C13H16BNO2 (C2/c) / r²SCAN+SOC / valence spin splitting: 0.00 meV / valence spin splitting coefficient α: 0.00 eV Å / conduction spin splitting: 0.00 meV / conduction spin splitting coefficient α: 0.00 eV Å
Ba₃P₂ (barium phosphide) (Ia3̄) / r²SCAN+SOC / valence spin splitting: 0.00 meV / valence spin splitting coefficient α: 0.00 eV Å / conduction spin splitting: 0.00 meV / conduction spin splitting coefficient α: 0.00 eV Å
TlAg(CO3)2 (R-3) / r²SCAN+SOC / valence spin splitting: 0.00 meV / valence spin splitting coefficient α: 0.00 eV Å / conduction spin splitting: 0.00 meV / conduction spin splitting coefficient α: 0.00 eV Å
O8 Pt3 Sr2 (C2/m) / r²SCAN+SOC / valence spin splitting: 0.00 meV / valence spin splitting coefficient α: 0.00 eV Å / conduction spin splitting: 0.00 meV / conduction spin splitting coefficient α: 0.00 eV Å